Simulation summary

Crystal  Space group  Case  Theory  Remark  Result
Ag₂PdO₂  Immm  temperature: 300, bands: hse06, carriers: electrons, doping: 19  phonons at Γ and the response to a field (r2SCAN+rVV10)  -  static permittivity, as AMSET was given it 21.5; polar phonon's effective energy 18 meV
dicopper oxide (Cu₂O)  Fd-3m  -  r2SCAN  -  nearest neighbours (Cu–O) 1.81 Å
Hg5S3Se2  Cm  -  PBEsol  -  formation energy -0.18 eV per atom
MgCoMn₃O₈  R-3m  -  r2SCAN+U  -  mean Bader charge (Co) 1.45 e; mean Bader charge (Mn) 1.97 e; mean Bader charge (O) -1.14 e
SmHoNCl₃  C2/m  -  r2SCAN+rVV10  -  electrons per atom (filled shells, Sm 5d) 1.5; band centre from the valence band top (filled shells, Sm 5d) -2.80 eV; electrons per atom (filled shells, Ho 5d) 1.6; band centre from the valence band top (filled shells, Ho 5d) -2.89 eV; electrons per atom (filled shells, N 2p) 4.1; band centre from the valence band top (filled shells, N 2p) -1.11 eV
Hf₂IrPtCu₂Al₂  Pmmm  -  MS0  doubtful: it includes the strain energy of another functional's geometry  energy relative to the P-4m2 order 111.6 meV/atom
ordered Ni₃Sn₀.₇₅Ge₀.₂₅  P4/mmm  -  r2SCAN  -  states at the Fermi level per eV per atom of its element (Ni 3d) 0.54; states at the Fermi level per eV per atom of its element (Sn 5s) 0.006; states at the Fermi level per eV per atom of its element (Sn 5p) 0.069; states at the Fermi level per eV per atom of its element (Ge 4s) 0.001; states at the Fermi level per eV per atom of its element (Ge 4p) 0.072
L10 VPt  -  -  PBEsol+D3(BJ)-ATM  -  density of states within about 0.2 eV of the Fermi level 0.656 states/eV per atom; mean Fermi velocity 4.787 10⁵ m/s
Ba₃VS₅  Pnma  -  r2SCAN+rVV10  -  highest phonon frequency 503 cm-1; highest longitudinal phonon frequency at gamma 502 cm-1; mean phonon frequency 173 cm-1; Debye temperature of the mean phonon frequency 332 K; widest phonon gap 176 cm-1; zero point energy 32.2 meV/atom
HgGeS  Pmn2₁  carriers: electrons  HSE06 with spin-orbit coupling where it matters, over all directions  -  mean electron effective mass 0.06 electron masses
Hf₂RhAu₆  C2/m  -  r2SCAN  -  states at Fermi level with spin-orbit coupling 0.35 per eV per atom
MgNi₄O₅(O₂)₂  P2/c  -  r2SCAN+U shifted to the HSE06 gap  -  refractive index at long wavelengths 2.41; electronic permittivity 5.79; birefringence at long wavelengths 1.060; birefringence at 589 nm 0.618; onset of direct absorption at 1 per μm 1.81 eV
CaInBi  Cmcm  -  r2SCAN+rVV10  -  states at the Fermi level 0.061 per eV per atom
CaBiCuS₃  P2₁/m  holes  r2SCAN+SOC  The undoped crystal's own electrons and holes change the coefficient by 10 μV/K or more up to 10¹⁹ per cm³ at 600 K and up to 10²⁰ at 900 K, and the second set's often at heavier doping and lower temperature too. Those values, of which some even have their sign reversed, hang on the gap, and on giving electrons and holes the same relaxation time. r2SCAN usually makes a gap too narrow. HSE06 gives these bands a gap of 1.22 eV  Seebeck coefficient at 300 K (doping 1e+18 per cm³) 651 μV/K; Seebeck coefficient at 300 K (doping 1e+19 per cm³) 453 μV/K; Seebeck coefficient at 300 K (doping 1e+20 per cm³) 251 μV/K; Seebeck coefficient at 300 K (doping 1e+21 per cm³) 29 μV/K
Al₅N₃As₂  I4/mmm  -  HSE06  doubtful: it includes the strain energy of another functional's geometry  formation energy -0.28 eV per atom
C₃H₅N₃O₄  Cc  -  HSE06+D3(BJ)  -  theoretical smallest direct gap 5.234 eV
NdPt₂(100) [Fd-3m]/Cu₂ZnGeS₄(001) [I-42m] interface  -  -  r2SCAN+rVV10 with HSE06 band edges  this method failed a lab check: a barrier's change between two metals on one substrate; 4f levels left out  electron barrier 0.33 eV; hole barrier 1.33 eV
In2WO6  P212121  -  r2SCAN  -  r2SCAN gap without the coupling 3.20 eV
SnS₂(0001) [P-3m1] covered by Ti₆O(0001) [P-31c]  -  -  r2SCAN+rVV10  -  shortest distance across 2.33 Å; interface dipole -1.06 eV
tripotassium vanadate (K₃VO₄)  P2₁3  -  r2SCAN  -  formation energy -2.35 eV per atom
CaMgAu₂Al  I-4m2  -  r2SCAN  -  permittivity at 633 nm (ε1) -18; permittivity at 633 nm (ε2) 9.2
RbRhSe₂  R-3m  -  PBEsol  -  elastic constant C13 36.45 GPa; elastic constant C33 72.70 GPa; elastic constant C44 30.50 GPa; Poisson's ratio (Hill average) 0.275; longitudinal speed of sound in a polycrystal 4.031 km/s; transverse speed of sound in a polycrystal 2.247 km/s
CsDyZnSe3  Cmcm  -  GW (G0W0 from r2SCAN)  4f levels left out  theoretical least direct gap 3.81 eV; quasiparticle weight at valence top 0.79; quasiparticle weight at conduction bottom 0.81
Sc₂Ni₂Zn  Immm  -  r2SCAN  -  bulk modulus 116 GPa